First-principles data

DFT-r2SCAN predicts that BaSrRhO3 (C2/m) has a calculated VBM–CBM gap of 0.0 eV.
DFT-r2SCAN predicts that orthorhombic Hf-Ni-Ga compound HfNiGa2 (Cmcm, #63) has a real part ε1 of the complex permittivity for 633 nm light of 0.99 and an imaginary part of the dielectric function at 633 nm of 22.
DFT-PBEsol gives monoclinic KNa2SbO4 (P2/c, #13) a formation energy per atom of -1.7 eV/atom.
DFT-r2SCAN gives tetragonal silver scandium chromium oxide (AgScCr2O8) (I-4m2, #119) a powder SHG coefficient of 55.9 pm/V, a largest nonlinear optical coefficient d with fundamental and second harmonic polarised in the same direction of 76.3 pm/V and a Miller's rule coefficient Δ of 0.512 pm/V.